Simulation summary

Within r²SCAN+D4, GaHgAgSe3 [#20] is found to have a volume of the conventional unit cell (Z = 4) of 612.5 Å³.

Within WC, In3PSb2 [#156] is found to have a volume of the conventional unit cell of 191.8 Å³, a number of atoms in the cell of 6 and a volume per atom of 31.97 Å³.

Within DFT (PBEsol), Al [#191] is found to have a volume of the conventional unit cell (3 atoms) of 50.39 Å³.

LuRb3Ge3O9 [#33] was studied in DFT (r2SCAN), where its volume of the conventional unit cell equals 1181 Å³, its number of atoms in the cell equals 64 and its volume per atom equals 18.45 Å³.

Within DFT (r2SCAN), InAgSbS4 [#74] is found to have a volume of the conventional unit cell of 649.6 Å³, a number of atoms in the cell of 28 and a volume per atom of 23.20 Å³.

Within DFT (PBEsol), mixed-valence perovskite AuCsBr3 is found to have a volume of the conventional unit cell of 661.7 Å³, a number of formula units Z of 4 and a volume per atom of 33.09 Å³.

Within DFT (r2SCAN), Co3Ni5B8 [Cm] is found to have a volume of the conventional unit cell (Z = 2) of 249.4 Å³ and a volume per atom of 7.795 Å³.

Within DFT (r2SCAN), InRbGeCl6 [#2] is found to have a volume of the conventional unit cell of 564.7 Å³ and a number of formula units Z of 2.

Zn5S3Se2 [#160] was studied in PBEsol+D3(BJ), where its volume of the conventional unit cell (hexagonal axes) equals 595.3 Å³ and its number of formula units Z equals 3.

Within DFT (r2SCAN), CeRhAs [Pnma] is found to have a volume of the conventional unit cell of 243.1 Å³ and a number of atoms in the cell of 12.

stannite Cu2HgSnSe4 [I-42m] was studied in DFT (PBEsol), where its volume of the conventional unit cell equals 388.2 Å³, its number of formula units Z equals 2 and its volume per atom equals 24.26 Å³.

AuCu4Hf [#216] was studied in DFT (r2SCAN), where its volume of the conventional unit cell (Z = 4) equals 326.9 Å³.

CaSi2 [I4/mmm] was studied in PBE+D3(BJ), where its volume of the conventional unit cell (6 atoms) equals 132.2 Å³.

BaSrZrTiO6 [Pmmm] was studied in SevenNet-0 (machine-learned potential), where its volume of the conventional unit cell equals 138.9 Å³ and its number of atoms in the cell equals 10.

LiCrC2O6 [#148] was studied in r²SCAN+U, where its volume of the conventional unit cell (hexagonal axes, Z = 3) equals 270.9 Å³ and its volume per atom equals 9.030 Å³.

Within DFT (r2SCAN), Ti2Na2Sb2O [#139] is found to have a volume of the conventional unit cell of 286.0 Å³, a number of atoms in the cell of 14 and a volume per atom of 20.43 Å³.

CaMg2Cu9 [P63/mmc] was studied in DFT (r2SCAN), where its volume of the conventional unit cell (Z = 2) equals 344.2 Å³ and its volume per atom equals 14.34 Å³.

Zn2PdMg4 [#166] was studied in DFT (PBEsol), where its volume of the conventional unit cell (hexagonal axes, 21 atoms) equals 382.7 Å³.

Within DFT (PBEsol), Ni3Ga2Al [P4/mmm] is found to have a volume of the conventional unit cell (Z = 1) of 70.85 Å³.

NaSbTeSe [#6] was studied in HSE06+D3, where its volume of the conventional unit cell (4 atoms) equals 111.3 Å³.

CaSnN2 [I-42d] was studied in PET-OMAD-S (machine-learned potential), where its volume of the conventional unit cell (16 atoms) equals 247.1 Å³.

Within DFT (r2SCAN), Li2CN2 [#139] is found to have a volume of the conventional unit cell (Z = 2) of 116.4 Å³.

SnCuPdSc [#216] was studied in DFT (LDA), where its volume of the conventional unit cell equals 257.5 Å³ and its number of atoms in the cell equals 16.

CsKAs3 [Fmmm] was studied in r²SCAN+D4, where its volume of the conventional unit cell (Z = 8) equals 1427 Å³ and its volume per atom equals 35.67 Å³.